DFT results

formula  space group  method  optical reflectivity R at 450 nm [%]  optical reflectivity R at 550 nm [%]  optical reflectivity R at 633 nm [%]  optical reflectivity R at 650 nm [%]
R1 phase of Au₃Zn  -  DFT (r2SCAN)  58  66  81  83
orthorhombic Ni4 Sc2 Zn3  Cmce, orthorhombic  DFT (r2SCAN)  55  58  62  63
cubic As3 Ba1 Ni3  Pm-3n, cubic  DFT (r2SCAN)  49  65  70  72
hexagonal Mg14 Si1 Sn1  P-6m2, hexagonal  DFT (r2SCAN)  85  85  85  85
tetragonal Ca1 Pd2 Zn4  P4₂/mnm, tetragonal  DFT (r2SCAN)  47  62  62  61
monoclinic Al2 Au6 Pd1  C2/m, monoclinic  DFT (r2SCAN)  52  59  71  73
monoclinic Ge4 Sc3 Zn4  C2/m, monoclinic  DFT (r2SCAN)  55  54  52  53
cubic La1 Rh1 Si1  P2₁3, cubic  DFT (r2SCAN)  45  52  57  57
RuPdCuGe  F-43m  DFT (r2SCAN)  52  45  50  51
Ba6Ag5Sn  Immm  DFT (r2SCAN)  47  36  33  35
orthorhombic B4 Lu1 Ru1  Pbam, orthorhombic  DFT (r2SCAN)  45  42  43  44
tetragonal Al2 Cu1 Mn1  P4/mmm, tetragonal  DFT (r2SCAN)  50  52  51  51
monoclinic Ni1 Rh2 Sn4  C2/m, monoclinic  DFT (r2SCAN)  49  52  56  56
rhombohedral Al3 Co1 Zr2  R-3m, rhombohedral  DFT (r2SCAN)  49  50  52  53
tetragonal Ru5 Si2 Sn1 Zr2  P4/mbm, tetragonal  DFT (r2SCAN)  52  50  50  51
monoclinic Ni3 Pt1 Si4  P2₁/m, monoclinic  DFT (r2SCAN)  46  49  48  48